Formula	Symmetry	Theory	Result
PrO₂H₂Cl	P2₁/m	r2SCAN meta-GGA	conduction-band effective mass along the [101] axis 0.67 m_e; electron effective mass along the b axis 1.1 m_e; electron effective mass along a direction 8° from [101̄] 1.4 m_e
PbTlCsF₆	P312	r2SCAN meta-GGA	effective mass of electrons in the (001) plane 7.5 m_e; electron effective mass along the c axis 7.0 m_e